## BiSb(BO₃)₂ in P2₁
HSE06 results
conventional cell volume (Z = 2): 500.6 Å³
volume per atom: 25.03 Å³

## CaReF₆ in R-3
r2SCAN results
conventional cell volume (hexagonal axes, 24 atoms): 395.8 Å³

## K₃TeF in Pm-3m
PBEsol results
conventional cell volume: 142.4 Å³
number of atoms in the cell: 5

## LuZr₂N₃ in Immm
r2SCAN results
conventional cell volume: 148.3 Å³
number of formula units Z: 2

## La₅SbP₄ in Immm
r2SCAN results
conventional cell volume: 588.1 Å³
number of atoms in the cell: 20

## AgSbSe in Pnma
PET-MAD-S 1.6 (machine-learned potential) results
conventional cell volume (Z = 4): 353.0 Å³

## MnGa₄ in Im-3m
PBE+rVV10L results
conventional cell volume (Z = 2): 173.6 Å³
volume per atom: 17.36 Å³

## Ca₂Ga₂Sn₂O₉ in Pbcn
r2SCAN results
conventional cell volume: 759.6 Å³
number of atoms in the cell: 60